First-principles data

When cubic YIr<sub>3</sub> [Pm-3m, cubic] is calculated with r²SCAN, the conventional cell volume (Z = 1) is 65.48 Å³ and the volume per atom is 16.37 Å³. When tetragonal Sc<sub>4</sub>TiCo<sub>5</sub> [P4/mmm, tetragonal] is calculated with r2SCAN+rVV10, the conventional cell volume is 148.4 Å³ and the number of formula units Z is 1. We ran GGA-PBEsol on orthorhombic Zr<sub>2</sub>Ag [Cmmm, orthorhombic] and found that its volume of the unit cell is 240.3 Å³, its number of atoms in the cell is 12 and its volume per atom is 20.03 Å³. We ran r²SCAN on MoNiSi [Pnma] and found that its cell volume V (12 atoms) is 150.6 Å³ and its volume per atom is 12.55 Å³. When Ruddlesden-Popper Sr2SnO4 [I4/mmm] is calculated with GGA-PBEsol, the unit-cell volume is 206.8 Å³ and the number of atoms in the cell is 14. When tetragonal Tl<sub>2</sub>HgHfSe<sub>4</sub> [I-42m, tetragonal] is calculated with r2SCAN+rVV10, the volume of the conventional unit cell is 443.0 Å³ and the number of formula units Z is 2. We ran HSE12s on monoclinic TaW<sub>2</sub>Ru [Pm, monoclinic] and found that its unit-cell volume is 62.51 Å³ and its number of atoms in the cell is 4. We ran DFT-LDA on orthorhombic VAlB [Cmcm, orthorhombic] and found that its cell volume is 126.0 Å³ and its number of atoms in the cell is 12. We ran GGA-PBEsol on ThCr2Si2-type BaCu<sub>2</sub>S<sub>2</sub> and found that its volume of the conventional unit cell (10 atoms) is 182.7 Å³. We ran r2SCANh on rhombohedral AgInS<sub>2</sub> [R-3m, rhombohedral] and found that its unit cell volume (hexagonal axes, Z = 3) is 239.0 Å³. We ran DFT-LDA on hexagonal MoSTe [P6<sub>3</sub>mc, hexagonal] and found that its volume of the unit cell is 119.2 Å³, its number of formula units Z is 2 and its volume per atom is 19.87 Å³. We ran PET-MAD-S 1.6 (machine-learned potential) on orthorhombic TiWO<sub>5</sub> [Amm2, orthorhombic] and found that its volume of the conventional unit cell (Z = 2) is 180.3 Å³ and its volume per atom is 12.88 Å³.